{"formula": "GaCrO₃", "sg": "C2/m, No. 12", "case": "element: Ga", "xc": "harmonic phonons in HSE06 (as a correction to r2SCAN's, with PBEsol+U's Born charges)", "upper-to-lower edge frequency ratio of the lowest phonon band gap (HSE06, 1 if no gap)": 1, "vibrational zero-point energy (ZPE) with the HSE06 hybrid functional [meV per atom]": 77.8, "HSE06 vibrational entropy S_vib at 298 K [J/(mol K)]": 76.0, "CV (298 K, harmonic, HSE06) [J/(mol K)]": 88.0, "gallium phonon band centre (HSE06 hybrid functional) [cm-1]": 258, "average force constant of gallium (HSE06) [N/m]": 373.7}
{"formula": "Zn₂SnSiN₄", "sg": "I4̄, No. 82", "case": "element: Sn", "xc": "harmonic phonons in HSE06 (as a correction to r2SCAN's)", "upper-to-lower edge frequency ratio of the lowest phonon band gap (HSE06, 1 if no gap)": 1.33, "vibrational zero-point energy (ZPE) with the HSE06 hybrid functional [meV per atom]": 80.7, "HSE06 vibrational entropy S_vib at 298 K [J/(mol K)]": 132.8, "CV (298 K, harmonic, HSE06) [J/(mol K)]": 137.6, "tin phonon band centre (HSE06 hybrid functional) [cm-1]": 199, "average force constant of tin (HSE06) [N/m]": 404}
{"formula": "HfB₂O₅", "sg": "P2₁/c, No. 14", "xc": "harmonic phonons in HSE06 (as a correction to r2SCAN's)", "upper-to-lower edge frequency ratio of the lowest phonon band gap (HSE06, 1 if no gap)": 1.01, "vibrational zero-point energy (ZPE) with the HSE06 hybrid functional [meV per atom]": 113.3, "HSE06 vibrational entropy S_vib at 298 K [J/(mol K)]": 85.6, "CV (298 K, harmonic, HSE06) [J/(mol K)]": 108.0}
{"formula": "ilmenite-type MgGeO3", "sg": "R-3", "case": "element: O", "xc": "harmonic phonons in HSE06 (as a correction to r2SCAN's)", "upper-to-lower edge frequency ratio of the lowest phonon band gap (HSE06, 1 if no gap)": 1, "vibrational zero-point energy (ZPE) with the HSE06 hybrid functional [meV per atom]": 79.9, "HSE06 vibrational entropy S_vib at 298 K [J/(mol K)]": 69.0, "CV (298 K, harmonic, HSE06) [J/(mol K)]": 87.0, "average vibrational frequency of oxygen atoms with the HSE06 hybrid functional [cm-1]": 509, "average force constant of oxygen (HSE06) [N/m]": 269, "experimental value": "MgGeO3 (phase not stated): standard entropy = 70.5 J/(mol K) (298 K)"}
{"formula": "LiNbO3-type magnesium metastannate (MgSnO3)", "case": "element: O", "xc": "harmonic phonons in HSE06 (as a correction to r2SCAN's)", "upper-to-lower edge frequency ratio of the lowest phonon band gap (HSE06, 1 if no gap)": 1.16, "vibrational zero-point energy (ZPE) with the HSE06 hybrid functional [meV per atom]": 72.0, "HSE06 vibrational entropy S_vib at 298 K [J/(mol K)]": 80.0, "CV (298 K, harmonic, HSE06) [J/(mol K)]": 92.5, "average vibrational frequency of oxygen atoms with the HSE06 hybrid functional [cm-1]": 464, "average force constant of oxygen (HSE06) [N/m]": 225}
{"formula": "RbSF₅", "sg": "Pnma, No. 62", "xc": "harmonic phonons in HSE06 (as a correction to r2SCAN's)", "remark": "relaxed again to an a axis 7% longer than its try's", "upper-to-lower edge frequency ratio of the lowest phonon band gap (HSE06, 1 if no gap)": 1.96, "vibrational zero-point energy (ZPE) with the HSE06 hybrid functional [meV per atom]": 53.0, "HSE06 vibrational entropy S_vib at 298 K [J/(mol K)]": 221.9, "CV (298 K, harmonic, HSE06) [J/(mol K)]": 142.1}
{"formula": "Ga2Si2O7", "sg": "C2/c", "case": "element: O", "xc": "harmonic phonons in HSE06 (as a correction to r2SCAN's)", "upper-to-lower edge frequency ratio of the lowest phonon band gap (HSE06, 1 if no gap)": 1.06, "vibrational zero-point energy (ZPE) with the HSE06 hybrid functional [meV per atom]": 91.0, "HSE06 vibrational entropy S_vib at 298 K [J/(mol K)]": 163, "CV (298 K, harmonic, HSE06) [J/(mol K)]": 178, "average vibrational frequency of oxygen atoms with the HSE06 hybrid functional [cm-1]": 528, "average force constant of oxygen (HSE06) [N/m]": 348}
{"formula": "lithium metatitanate (Li2TiO3)", "sg": "C2/m, No. 12", "case": "element: Li", "xc": "harmonic phonons in HSE06 (as a correction to r2SCAN's)", "upper-to-lower edge frequency ratio of the lowest phonon band gap (HSE06, 1 if no gap)": 1, "vibrational zero-point energy (ZPE) with the HSE06 hybrid functional [meV per atom]": 71.9, "HSE06 vibrational entropy S_vib at 298 K [J/(mol K)]": 94.8, "CV (298 K, harmonic, HSE06) [J/(mol K)]": 111.0, "lithium phonon band centre (HSE06 hybrid functional) [cm-1]": 337, "average force constant of lithium (HSE06) [N/m]": 52.8, "experimental value": "Li2TiO3 (C2/c): standard entropy = 91.8 J/(mol K) (298.15 K), heat capacity = 26.54 cal/(mol K) (298 K)"}